Q: What does PBEsol give for Sr$_2$Ir$_3$Au intermetallic [R$\bar{3}$m]?
A: The bulk modulus B$_0$ is 146 GPa.

Task: estimate the LDA (VWN) result for the cerium palladium zinc oxide Ce$_2$PdZnO$_6$ [R$\bar{3}$].
Answer: largest atomic spin magnetic moment 0.656 μ_B

Task: estimate the r²SCAN result for Sc2Zn16Sn [R3m].
Answer: maximum ρλ over the transport axes 22.2 ×10⁻¹⁶ Ω m²

Q: What does r²SCAN+rVV10 give for 1T-Gd2CCl2 [P-3m1]?
A: The principal EFG component V$_{zz}$ at the Gd site is 1.56 ×10²¹ V/m², the EFG asymmetry parameter η at the Gd site is 0.25, the modulus of the gadolinium nuclear quadrupole coupling e²Qq/h is 47.9 MHz, the highest Gd NQR frequency is 24.2 MHz, the principal EFG component V$_{zz}$ at the C site is 0.102 ×10²¹ V/m² and the EFG asymmetry parameter η at the C site is 0.16.

Q: What does r²SCAN give for ZrHf$_2$SiO$_8$ [I$\bar{4}$2m]?
A: The heat of formation is -3.56 eV atom⁻¹.

Q: What does r²SCAN give for CaAuSi2 [P21/m]?
A: The color coordinate L* is 76, the color coordinate a* is 0.00, the colour coordinate b* is -1 and the C* (CIELAB color) is 1.

Task: estimate the r²SCAN result for the hafnium niobium nitride Hf$_5$NbN$_6$ [R32].
Answer: a 5.399 Å and cell parameter along the c axis 16.32 Å

Task: estimate the r²SCAN+rVV10 result for YAl3Cl12 [P3112].
Answer: basal-plane hole effective mass 32 m_e

Task: estimate the PBEsol result for substitutional barium on the strontium site in strontium titanate [R$\bar{3}$c] (1 in 8).
Answer: substitutional energy 0.26 eV

Q: What does r²SCAN+rVV10 give for the (110) surface of CdIn2PbAs4 [I-42m]?
A: The surface energy σ is 0.65 J m-2.

Q: What does r²SCAN give for Cu$_3$NbP$_4$O$_{16}$ [Pm]?
A: The O 2p orbital occupancy per atom is 5.0 and the normalized first moment of the occupied O 2p projected density of states about E$_F$ is -4.28 eV.

Task: estimate the r²SCAN result for a (1 0 3)-oriented C11b niobium disilicide surface [I4/mmm].
Answer: surface energy σ 1.82 J m-2

Q: What does r²SCAN+rVV10 give for Ge$_4$Te$_9$ [Pca2$_1$]?
A: The shear modulus G is 9.1 GPa, the modulus of elasticity is 22.5 GPa, the Poisson's ratio ν is 0.23, the density ρ is 5.13 g/cm^3, the hydrostatic bulk modulus is 12.3 GPa and the Ranganathan–Ostoja-Starzewski anisotropy index is 1.4.

Q: What does r²SCAN give for MgFe$_3$Rh$_4$ intermetallic [R$\bar{3}$m]?
A: The C$_{11}$ is 337 GPa, the C$_{12}$ is 124 GPa, the C$_{13}$ is 112 GPa, the C$_{33}$ is 343 GPa, the C$_{44}$ is 93.8 GPa and the C$_{14}$ is -12.1 GPa.

Q: What does r²SCAN give for the hafnium chromium boride HfCrB$_4$ [Cmmm]?
A: The maximum local spin magnetic moment μ$_{spin}$ within a sphere is 1.20 μ_B.

Q: What does r²SCAN shifted to the HSE06 gap give for the rubidium cadmium zinc oxide Rb$_2$CdZn$_2$O$_4$ [C2/m]?
A: The theoretical offset of the absorption onset above the band gap is 0.63 eV, the direct absorption onset at α = 10 μm⁻¹ is 3.93 eV, the direct contribution to the absorption coefficient at 589 nm is 0.00 per μm and the limiting efficiency of a 0.5-micrometre-thick solar cell based on the direct absorption spectrum is 2.9 %.

Task: estimate the DD-RSH-CAM result for interstitial oxygen in gold scandium oxide Au$_3$ScO$_6$ [P$\bar{1}$] (remark: further charges may be stable).
Answer: (0/-) level relative to the valence band maximum 3.30 eV and (0/-) level's depth below the conduction band minimum 0.06 eV

Q: What does r²SCAN give for ReOsHf$_4$Ba$_5$KO$_{18}$ [P2/m]?
A: The density ρ is 8.36 g/cm^3, the formation energy with respect to competing phases is 43 meV per atom and the cohesive energy of the solid is 6.52 eV atom⁻¹.

Q: What does r²SCAN+rVV10 give for the cesium potassium americium chloride Cs$_2$KAmCl$_6$ [Fm$\bar{3}$m]?
A: The net magnetic moment μ is 0.60 μB/atom.

Task: estimate the r²SCAN+rVV10 result for amorphous Hf70La23Si7 oxynitride with 43% N (remark: a learned potential made the glass).
Answer: site-averaged Hf Born charge 4.65 e, site-averaged La Born charge 4.27 e, site-averaged N Born charge -3.19 e, site-averaged O Born charge -2.65 e and site-averaged Si Born charge 3.27 e

Task: estimate the SevenNet-l3i5 (machine-learned potential) result for the iron carbide Fe$_3$C$_2$ [Cmcm] (remark: without LO-TO splitting).
Answer: ω$_{max}$(Γ) 668 cm-1

Task: estimate the r²SCAN+rVV10 result for hexagonal close-packed argon.
Answer: average partial charge on argon by Bader partitioning 0.00 e

Task: estimate the r²SCAN result for the (110) surface of NbAu [Cmme] (ending in NbAu over NbAu).
Answer: E$_{vac}$ − E$_F$ 4.33 eV

Q: What does HSE06 + spin-orbit coupling give for ordered Mg$_{0.25}$Cd$_{0.75}$Te [I$\bar{4}$2m]?
A: The S$_{undoped}$(900 K) is -617 μV K⁻¹.